| Crystal | Space group | Case | Theory | Result |
|---|---|---|---|---|
| MgHg4Se5 | I-4m2 | - | PBEsol | lowest zone-centre optic mode frequency (negative when imaginary) 19.26 1/cm |
| Na3Li2PuO6 | C2/m | - | r²SCAN+U | Vzz at the Li nucleus 0.04 ×10²¹ V/m²; EFG asymmetry (Li) 0.68; Li NQCC (absolute value) 0.039 MHz; highest NQR transition frequency for Li 0.021 MHz |
| BAsO3 | P2_1/c | - | r²SCAN+rVV10 shifted to the HSE06 gap | refractive index nb at 589 nm 1.79; n at 589 nm along the indicatrix axis 44° from the crystallographic c axis 1.80; refractive index at 589 nm in a direction 28° from the a axis 1.88 |
| Ti6Ru7Al16 | Fm-3m | neutral v_Al center (13-fold site), 29 atoms per supercell | rev-vdW-DF2 | density of states within about 0.4 eV of the Fermi energy 0.626 states/eV per atom |
| ScCu3P2 | P-3m1 | - | r²SCAN-L | density of states within about 0.2 eV of the Fermi energy 0.086 states/eV per atom |
| Mg3InV16O36 | P1 | - | HSE06 | theoretical electronic band gap 1.94 eV |
| TaPdGe | Pnma | - | r2SCAN | small-sphere absorption in water over the 400–700 nm range 13 μm²/μm³; small-sphere absorption in water over the 700–1350 nm range 5.0 μm²/μm³ |
| Zr2ON2 | P1 | - | HSE06 | theoretical min. direct gap 2.93 eV; theoretical E_gap with SO coupling 2.81 eV |